First-principles data

With r2SCAN+rVV10, we obtain for orthorhombic AlGaS3 (Cmc2_1, #36) (at 300 K) a frequency below which heat is carried (50%) of 58 cm-1 and a frequency below which heat is carried (90%) of 137 cm-1.

With r2SCAN+rVV10, we obtain for monoclinic manganese phosphorus trisulfide (C2/m, #12) (at 600 K) a frequency below which heat is carried (50%) of 47 cm-1 and a frequency below which heat is carried (90%) of 104 cm-1.

With r²SCAN, we obtain for rhombohedral calcium orthotellurate (R-3, #148) (at 600 K) a frequency below which heat is carried (50%) of 67 cm-1 and a frequency below which heat is carried (90%) of 150 cm-1.

Calculations on rhombohedral GaO6Sc3 (R-3, #148) (at 300 K) with r²SCAN yield a frequency below which heat is carried (50%) of 85 cm-1 and a frequency below which heat is carried (90%) of 219 cm-1.

Calculations on rhombohedral AsP (R-3m, #166) (at 600 K) with r2SCAN+rVV10 yield a frequency below which heat is carried (50%) of 88 cm-1 and a frequency below which heat is carried (90%) of 140 cm-1.

With r2SCAN+U, we obtain for GdFeO3 (Pnma) (at 300 K) a frequency below which heat is carried (50%) of 62 cm-1 and a frequency below which heat is carried (90%) of 227 cm-1.

Calculations on orthorhombic Ba2FeInO5 (Cmc2_1, #36) (at 300 K) with r2SCAN+U yield a frequency below which heat is carried (50%) of 45 cm-1 and a frequency below which heat is carried (90%) of 154 cm-1.

With r2SCAN+U, we obtain for rhombohedral CoCuO3 (R-3, #148) (at 600 K) a frequency below which heat is carried (50%) of 109 cm-1 and a frequency below which heat is carried (90%) of 232 cm-1.

With r²SCAN, we obtain for mu-Co7Nb6 (at 300 K) a frequency below which heat is carried (50%) of 79 cm-1 and a frequency below which heat is carried (90%) of 191 cm-1.

With r²SCAN, we obtain for monoclinic lead arsenite (P2_1/c, #14) (at 600 K) a frequency below which heat is carried (50%) of 25 cm-1 and a frequency below which heat is carried (90%) of 556 cm-1.

With r²SCAN, we obtain for kesterite copper zinc germanium sulfide (I-4, #82) (at 300 K) a frequency below which heat is carried (50%) of 41 cm-1 and a frequency below which heat is carried (90%) of 70 cm-1.

Calculations on tetragonal B4CeOs4 (P4_2/n, #86) (at 300 K) with r²SCAN yield a frequency below which heat is carried (50%) of 72 cm-1 and a frequency below which heat is carried (90%) of 154 cm-1.

Calculations on orthorhombic CdPSbSn (I2_12_12_1, #24) (at 300 K) with r2SCAN+rVV10 yield a frequency below which heat is carried (50%) of 26 cm-1 and a frequency below which heat is carried (90%) of 70 cm-1.

Calculations on CaLaO(BO3) (Pnma) (at 300 K) with r²SCAN yield a frequency below which heat is carried (50%) of 57 cm-1.

Calculations on monoclinic O6PtSr2Ti (P2_1/c, #14) (at 600 K) with r²SCAN yield a frequency below which heat is carried (50%) of 76 cm-1 and a frequency below which heat is carried (90%) of 301 cm-1.

Calculations on cubic Ba2O6RuSc (Fm-3m, #225) (at 600 K) with r²SCAN yield a frequency below which heat is carried (50%) of 59 cm-1 and a frequency below which heat is carried (90%) of 240 cm-1.

Calculations on SrMg2WN4 (Pmn21) (at 600 K) with r²SCAN yield a frequency below which heat is carried (50%) of 52 cm-1 and a frequency below which heat is carried (90%) of 164 cm-1.

Calculations on tetragonal zinc germanium phosphide (P-4m2, #115) (at 600 K) with r²SCAN yield a frequency below which heat is carried (50%) of 65 cm-1 and a frequency below which heat is carried (90%) of 115 cm-1.

Calculations on trigonal Ge2Te3 (P-31m, #162) (at 300 K) with r2SCAN+rVV10 yield a frequency below which heat is carried (50%) of 30 cm-1 and a frequency below which heat is carried (90%) of 62 cm-1.

With r²SCAN, we obtain for trigonal O2SeSr2TeZn2 (P3m1, #156) (at 300 K) a frequency below which heat is carried (50%) of 55 cm-1 and a frequency below which heat is carried (90%) of 134 cm-1.

Calculations on double perovskite BiNdO6Sr2 (at 300 K) with r²SCAN yield a frequency below which heat is carried (50%) of 48 cm-1 and a frequency below which heat is carried (90%) of 162 cm-1.

With r2SCAN+rVV10, we obtain for monoclinic BiInS (C2/m, #12) (at 300 K) a frequency below which heat is carried (50%) of 28 cm-1 and a frequency below which heat is carried (90%) of 85 cm-1.

Calculations on cementite-type Pd3Si (at 300 K) with r²SCAN yield a frequency below which heat is carried (50%) of 56 cm-1 and a frequency below which heat is carried (90%) of 138 cm-1.

With r²SCAN, we obtain for orthorhombic LiN3Si2 (Cmc2_1, #36) (at 600 K) a frequency below which heat is carried (50%) of 153 cm-1 and a frequency below which heat is carried (90%) of 332 cm-1.

Calculations on LiCo5S8 (F-43m) (at 300 K) with r²SCAN yield a frequency below which heat is carried (50%) of 63 cm-1 and a frequency below which heat is carried (90%) of 124 cm-1.

With r2SCAN+U, we obtain for hexagonal BFe2O12P3 (P6_3/m, #176) (at 600 K) a frequency below which heat is carried (50%) of 62 cm-1 and a frequency below which heat is carried (90%) of 190 cm-1.

With r²SCAN, we obtain for Cu2InGaS4 (I-4) (at 300 K) a frequency below which heat is carried (50%) of 39 cm-1 and a frequency below which heat is carried (90%) of 62 cm-1.

With r²SCAN, we obtain for MoP (P-6m2) (at 300 K) a frequency below which heat is carried (50%) of 116 cm-1 and a frequency below which heat is carried (90%) of 216 cm-1.

With r²SCAN, we obtain for cubic Ba2IrO6Ta (Fm-3m, #225) (at 600 K) a frequency below which heat is carried (50%) of 85 cm-1 and a frequency below which heat is carried (90%) of 309 cm-1.

Calculations on hexagonal As2Ba2Mg2O (P6_3/mmc, #194) (at 600 K) with r2SCAN+rVV10 yield a frequency below which heat is carried (50%) of 53 cm-1 and a frequency below which heat is carried (90%) of 125 cm-1.

Calculations on rhombohedral gallium fluoride (R-3c, #167) (at 600 K) with r²SCAN yield a frequency below which heat is carried (50%) of 83 cm-1 and a frequency below which heat is carried (90%) of 276 cm-1.

With r²SCAN, we obtain for cubic Ba2O6PtZr (Fm-3m, #225) (at 300 K) a frequency below which heat is carried (50%) of 70 cm-1 and a frequency below which heat is carried (90%) of 212 cm-1.